Calculated properties

When MnH2Se2 (space group C2/m) is calculated with r²SCAN+rVV10, the mean atomic volume is 19 Å^3/atom. When Ti2NbIn2 (space group C2/m) is calculated with DFT-r2SCAN, the number of 3d electrons per titanium atom in filled states is 2.8, the band center ε_3d − E_F of occupied Ti states is -1.16 eV, the number of 4d electrons per niobium atom in filled states is 4.5, the band center ε_4d − E_F of occupied Nb states is -1.47 eV, the number of 5s electrons per indium atom in filled states is 1.1 and the band center ε_5s − E_F of occupied In states is -5.92 eV. When ZnP2S6 (space group C2/c) is calculated with DFT-r2SCAN, the Zn RMS displacement per axis at 0 K is 0.053 Å, the P RMS displacement per axis at 0 K is 0.048 Å and the S RMS displacement per axis at 0 K is 0.058 Å. We ran DFT-HSE06 on Ba3Sb2S7 (space group P1) and found that its computed band gap E_g is 2.4 eV.